DFT results

crystal	space group	functional	result
C6H4MoN6O8Zn2	I-42m	r2SCAN	powder d_eff 0.23 pm/V; max. d_SHG (all polarizations parallel) 0.32 pm/V; Miller's delta 0.084 pm/V
La4NS3Cl3	P6_3mc	r2SCAN	powder d_eff 3.53 pm/V; max. d_SHG (all polarizations parallel) 8.51 pm/V; Miller's delta 0.049 pm/V
PZT 75/25	Cm	r2SCAN	powder d_eff 5.52 pm/V; max. d_SHG (all polarizations parallel) 8.90 pm/V; Miller's delta 0.056 pm/V
HgAl2S4	I-4	r2SCAN	powder d_eff 12.9 pm/V; max. d_SHG (all polarizations parallel) 17.7 pm/V; Miller's delta 0.167 pm/V
Ba3Sr3As4P2	P-62m	r2SCAN	powder d_eff 8.80 pm/V; max. d_SHG (all polarizations parallel) 12.8 pm/V; Miller's delta 0.038 pm/V
SrP	P-62m	r2SCAN	powder d_eff 2.38 pm/V; max. d_SHG (all polarizations parallel) 3.45 pm/V; Miller's delta 0.013 pm/V
tetragonal chalcocite (copper(I) sulfide)	-	r2SCAN	powder d_eff 0.00 pm/V; max. d_SHG (all polarizations parallel) 0.00 pm/V
Ag4(SO4)Te	P2_13	r2SCAN	powder d_eff 13.2 pm/V; max. d_SHG (all polarizations parallel) 18.0 pm/V; refractive index 2.519; Miller's delta 0.086 pm/V
LaSnSbO6	P312	r2SCAN	powder d_eff 0.17 pm/V; max. d_SHG (all polarizations parallel) 0.24 pm/V; Miller's delta 0.009 pm/V
BiInS3	Ama2	r2SCAN	powder d_eff 8.13 pm/V; max. d_SHG (all polarizations parallel) 15.6 pm/V; Miller's delta 0.023 pm/V
SrGa2As2O7	R32	r2SCAN	powder d_eff 1.54 pm/V; max. d_SHG (all polarizations parallel) 2.23 pm/V; Miller's delta 0.173 pm/V
tetragonal silver tetraiodomercurate	-	r2SCAN	powder d_eff 26.5 pm/V; max. d_SHG (all polarizations parallel) 36.1 pm/V; Miller's delta 0.348 pm/V
Lu4Zr3O12	P1	r2SCAN	powder d_eff 0.80 pm/V; max. d_SHG (all polarizations parallel) 1.30 pm/V; Miller's delta 0.022 pm/V
WTe2	R3m	r2SCAN	powder d_eff 24.6 pm/V; max. d_SHG (all polarizations parallel) 29.9 pm/V; Miller's delta 0.010 pm/V
MgAu2(SO4)4	Fdd2	r2SCAN	powder d_eff 1.37 pm/V; max. d_SHG (all polarizations parallel) 2.34 pm/V; Miller's delta 0.128 pm/V
lanthanum hafnate	Cmc2_1	r2SCAN	powder d_eff 0.46 pm/V; max. d_SHG (all polarizations parallel) 0.94 pm/V; Miller's delta 0.013 pm/V
Pb3ZrTi2O9	Pmm2	r2SCAN	powder d_eff 14.0 pm/V; max. d_SHG (all polarizations parallel) 17.2 pm/V; Miller's delta 0.124 pm/V
HfTiO4	P21212	r2SCAN	powder d_eff 2.48 pm/V; max. d_SHG (all polarizations parallel) 3.38 pm/V; Miller's delta 0.027 pm/V
Y2Bi2O7	Cm	r2SCAN	powder d_eff 9.13 pm/V; max. d_SHG (all polarizations parallel) 14.1 pm/V; Miller's delta 0.134 pm/V
BaNiTeO6	P312	r2SCAN	powder d_eff 8.71 pm/V; max. d_SHG (all polarizations parallel) 12.6 pm/V; Miller's delta 0.169 pm/V